At the HSE level, CdZn4Se4Te (space group Imm2) (at 0.5 GPa) shows a d_max from Se to its first coordination shell of 2.635 Å and a volume change of -0.862 %.